Calculated properties

Task: estimate the DFT (r2SCAN) result for CrNi5Pd2 (space group I4/mmm).
Answer: calculated bandgap energy 0.0 eV

Q: What does rev-vdW-DF2 give for CsCl-type TlBr (space group #221)?
A: The calculated bandgap energy is 1.8 eV.
As measured, it has a band gap of 2.68 eV (cubic, 298 K).

Task: estimate the hybrid DFT (HSE06) result for calcium titanium tungsten oxide (CaTiWO6) (space group #163).
Answer: calculated bandgap energy 4.9 eV

Task: estimate the GW (G0W0@r²SCAN) result for hexagonal Mg3BN3.
Answer: calculated bandgap energy 3.3 eV

Q: What does optPBE-vdW give for C6H3I2NSe3 (space group P-1) (+3% uniaxial strain along [010], other dimensions held)?
A: The calculated bandgap energy is 0.4 eV.

Task: estimate the DFT (LDA) result for alpha-As2Te3 (space group C2/m) (+2% biaxial strain in the (001) plane).
Answer: calculated bandgap energy 0.2 eV
Experiment gives unstrained As2Te3 (C2/m) a band gap of 1.0 eV (298 K).

Q: What does hybrid DFT (HSE06) give for AlBN2 (space group #115) (biaxially strained by +0.75% in the (110) plane)?
A: The calculated bandgap energy is 4.4 eV.

Task: estimate the r²SCAN+U result for chromium uranium technetium oxide (Cr2UTcO8) (space group #65).
Answer: calculated bandgap energy 0.1 eV

Task: estimate the hybrid DFT (HSE06) result for thallium manganese protactinium oxide (TlMnPaO6) (space group #149).
Answer: calculated bandgap energy 3.3 eV

Q: What does hybrid DFT (HSE06) give for the Hf-Ru-Co-Al compound HfRuCoAl (space group #216) (with the lattice vectors of HfRuIrAl) (remark: doubtful)?
A: The calculated bandgap energy is 0.5 eV.

Q: What does r²SCANh give for Sn15PbBe8Mg8P32 (space group #1)?
A: The calculated bandgap energy is 0.9 eV.

Task: estimate the hybrid DFT (HSE06) result for cobalt silicide (Co2Si) (space group #57).
Answer: calculated bandgap energy 0.0 eV
Experimentally, Co2Si (Pnma) has a band gap of 0 eV (metallic, no gap).